DFT results

1. tetragonal AgScTe2 (I-42d): SevenNet-l3i5 (machine-learned potential) conventional cell volume 558.8 Å³, number of atoms in the cell 16
2. orthorhombic Ba2PdO3 (Immm): GGA-PBEsol conventional cell volume 203.6 Å³, number of formula units Z 2, volume per atom 16.97 Å³
3. orthorhombic Ni2GaSb (Pmn2_1): PET-OMat-S (machine-learned potential) conventional cell volume 123.3 Å³, number of formula units Z 2
4. paraelectric LiNbO3: vdW-DF-C09 conventional cell volume (hexagonal axes, 30 atoms) 320.5 Å³